{"formula": "strontium", "sg": "No. 229", "xc": "WC", "volume of the conventional unit cell (2 atoms) [Å³]": 98.27}
{"formula": "AsB2N", "sg": "No. 115", "xc": "MACE-MPA-0 (machine-learned potential)", "remark": "doubtful: it relaxed to a cell whose proportions differ from the given one's by over 8%", "volume of the conventional unit cell [Å³]": 113.2, "number of formula units Z": 3}